Calculated properties

| Formula | Symmetry | Method | PBEsol band gap excluding f states (at the Hubbard-I valence) [eV] |
|---|---|---|---|
| Ca2YbIn2H2 | I4/mmm | PBEsol | 0.0 |
| La2CeAs3 | P-3m1 | PBEsol | 0.0 |